{"compound": "rhombohedral NaInS2", "space_group": "R-3m, no. 166", "system": "hole-type charge carriers", "method": "HSE06 + spin-orbit coupling", "Seebeck coefficient at 900 K and a carrier concentration of 1e+18 cm⁻³ [uV/K]": 822, "Seebeck coefficient at 900 K and a carrier concentration of 1e+19 cm⁻³ [uV/K]": 624, "Seebeck coefficient at 900 K and a carrier concentration of 1e+20 cm⁻³ [uV/K]": 426, "Seebeck coefficient at 900 K and a carrier concentration of 1e+21 cm⁻³ [uV/K]": 232}
{"compound": "hexagonal YHSe", "space_group": "P-6m2, no. 187", "system": "hole-type charge carriers", "method": "HSE06 + spin-orbit coupling", "Seebeck coefficient at 900 K and a carrier concentration of 1e+18 cm⁻³ [uV/K]": 489, "Seebeck coefficient at 900 K and a carrier concentration of 1e+19 cm⁻³ [uV/K]": 294, "Seebeck coefficient at 900 K and a carrier concentration of 1e+20 cm⁻³ [uV/K]": 127}
{"compound": "orthorhombic Ca2MgBiSb", "space_group": "Cmc21, no. 36", "system": "hole-type charge carriers", "method": "r²SCAN + spin-orbit coupling", "remark": "The undoped crystal's own electrons and holes change the coefficient by 10 μV/K or more up to 10¹⁹ per cm³ at 600 K and up to 10¹⁹ at 900 K, and the second set's often at heavier doping and lower temperature too. Those values hang on the gap, and on giving electrons and holes the same relaxation time. r2SCAN usually makes a gap too narrow. HSE06 gives these bands a gap of 0.35 eV", "Seebeck coefficient at 900 K and a carrier concentration of 1e+18 cm⁻³ [uV/K]": 7, "Seebeck coefficient at 900 K and a carrier concentration of 1e+19 cm⁻³ [uV/K]": 151, "Seebeck coefficient at 900 K and a carrier concentration of 1e+20 cm⁻³ [uV/K]": 146}
{"compound": "Mg2Pt3O8", "space_group": "C2/m", "system": "holes", "method": "HSE06 + spin-orbit coupling", "Seebeck coefficient at 900 K and a carrier concentration of 1e+18 cm⁻³ [uV/K]": 786, "Seebeck coefficient at 900 K and a carrier concentration of 1e+19 cm⁻³ [uV/K]": 588, "Seebeck coefficient at 900 K and a carrier concentration of 1e+20 cm⁻³ [uV/K]": 390, "Seebeck coefficient at 900 K and a carrier concentration of 1e+21 cm⁻³ [uV/K]": 199}
{"compound": "Li3Ag2Ge3", "space_group": "Pn-3m", "system": "electrons", "method": "HSE06 + spin-orbit coupling", "Seebeck coefficient at 900 K and a carrier concentration of 1e+18 cm⁻³ [uV/K]": -17, "Seebeck coefficient at 900 K and a carrier concentration of 1e+19 cm⁻³ [uV/K]": -17, "Seebeck coefficient at 900 K and a carrier concentration of 1e+20 cm⁻³ [uV/K]": -19, "Seebeck coefficient at 900 K and a carrier concentration of 1e+21 cm⁻³ [uV/K]": -33}
{"compound": "orthorhombic Ca2SnTe3", "space_group": "Immm, no. 71", "system": "CB electrons", "method": "r²SCAN + spin-orbit coupling", "Seebeck coefficient at 900 K and a carrier concentration of 1e+18 cm⁻³ [uV/K]": -640, "Seebeck coefficient at 900 K and a carrier concentration of 1e+19 cm⁻³ [uV/K]": -446, "Seebeck coefficient at 900 K and a carrier concentration of 1e+20 cm⁻³ [uV/K]": -251, "Seebeck coefficient at 900 K and a carrier concentration of 1e+21 cm⁻³ [uV/K]": -62}
{"compound": "rhombohedral SrC2O2N2", "space_group": "R3c, no. 161", "system": "CB electrons", "method": "r²SCAN + spin-orbit coupling", "Seebeck coefficient at 900 K and a carrier concentration of 1e+18 cm⁻³ [uV/K]": -799, "Seebeck coefficient at 900 K and a carrier concentration of 1e+19 cm⁻³ [uV/K]": -601, "Seebeck coefficient at 900 K and a carrier concentration of 1e+20 cm⁻³ [uV/K]": -402, "Seebeck coefficient at 900 K and a carrier concentration of 1e+21 cm⁻³ [uV/K]": -205}
{"compound": "RbOH", "space_group": "Cmc21", "system": "holes", "method": "r²SCAN + spin-orbit coupling", "Seebeck coefficient at 900 K and a carrier concentration of 1e+18 cm⁻³ [uV/K]": 855, "Seebeck coefficient at 900 K and a carrier concentration of 1e+19 cm⁻³ [uV/K]": 657, "Seebeck coefficient at 900 K and a carrier concentration of 1e+20 cm⁻³ [uV/K]": 459, "Seebeck coefficient at 900 K and a carrier concentration of 1e+21 cm⁻³ [uV/K]": 270}
{"compound": "NiAs-type MgSe", "system": "hole-type charge carriers", "method": "HSE06 + spin-orbit coupling", "Seebeck coefficient at 900 K and a carrier concentration of 1e+18 cm⁻³ [uV/K]": 718, "Seebeck coefficient at 900 K and a carrier concentration of 1e+19 cm⁻³ [uV/K]": 520, "Seebeck coefficient at 900 K and a carrier concentration of 1e+20 cm⁻³ [uV/K]": 325, "Seebeck coefficient at 900 K and a carrier concentration of 1e+21 cm⁻³ [uV/K]": 150}
{"compound": "MgCdSe2", "space_group": "R3m", "system": "holes", "method": "HSE06 + spin-orbit coupling", "Seebeck coefficient at 900 K and a carrier concentration of 1e+18 cm⁻³ [uV/K]": 674, "Seebeck coefficient at 900 K and a carrier concentration of 1e+19 cm⁻³ [uV/K]": 477, "Seebeck coefficient at 900 K and a carrier concentration of 1e+20 cm⁻³ [uV/K]": 286, "Seebeck coefficient at 900 K and a carrier concentration of 1e+21 cm⁻³ [uV/K]": 130}
{"compound": "triclinic C6H6CdINO3", "space_group": "P-1, no. 2", "system": "CB electrons", "method": "HSE06 + spin-orbit coupling", "remark": "The electrons are so heavy that they may hop rather than move in bands, which the calculation assumes", "Seebeck coefficient at 900 K and a carrier concentration of 1e+18 cm⁻³ [uV/K]": -749, "Seebeck coefficient at 900 K and a carrier concentration of 1e+19 cm⁻³ [uV/K]": -550, "Seebeck coefficient at 900 K and a carrier concentration of 1e+20 cm⁻³ [uV/K]": -351, "Seebeck coefficient at 900 K and a carrier concentration of 1e+21 cm⁻³ [uV/K]": -148}
{"compound": "tetragonal HfSiSe", "space_group": "P4/nmm, no. 129", "system": "CB electrons", "method": "HSE06 + spin-orbit coupling", "Seebeck coefficient at 900 K and a carrier concentration of 1e+20 cm⁻³ [uV/K]": -3}